Ni3Fe6TeO15 (R32)
functional: r²SCAN+U
maximum local magnetic moment: 3.90 μ_B
net magnetization: 0.00 T
energy by which FM order is favored over the best competing order: -171 meV per magnetic atom